First-principles data

[PBEsol] RbLiGe₂ (Imm2, orthorhombic): volume of the unit cell = 313.0 Å³, number of formula units Z = 2
[r²SCAN] Zr3TaV8 (R3m): volume of the unit cell (hexagonal axes, 36 atoms) = 578.3 Å³
[LDA] MgS₂ (R3̄m, rhombohedral): volume of the unit cell (hexagonal axes) = 181.0 Å³, number of atoms in the cell = 9
[PBE+U] KCoNiF₆ (Imma, orthorhombic): volume of the unit cell (36 atoms) = 540.4 Å³, volume per atom = 15.01 Å³
[r²SCAN] LaPtAg (Pmma, orthorhombic): volume of the unit cell = 144.3 Å³, number of formula units Z = 2
[r²SCAN] YGaSi (I4₁md, tetragonal): volume of the unit cell = 236.0 Å³, number of atoms in the cell = 12
[r²SCAN+rVV10] Tl₄CaBr₆ (C2/m, monoclinic): volume of the unit cell = 804.5 Å³, number of atoms in the cell = 22, volume per atom = 36.57 Å³
[MEAM (force field)] Ni5Mn3 (I4/mmm) (remark: doubtful: it relaxed to a cell whose proportions differ from the given one's by over 8%): volume of the unit cell = 184.6 Å³, number of atoms in the cell = 16
[rVV10] digallium pentatelluride (C2/m, monoclinic): volume of the unit cell = 461.5 Å³, number of atoms in the cell = 14, volume per atom = 32.96 Å³
[TM] Ba₂AlBiO₆ (Fm3̄m, cubic): volume of the unit cell (40 atoms) = 539.3 Å³
[PBEsol+D3] CO2 (P42/mnm): volume of the unit cell (Z = 2) = 77.46 Å³
[r²SCAN] SrCu₂S₂ (I4/mmm, tetragonal): volume of the unit cell (10 atoms) = 178.0 Å³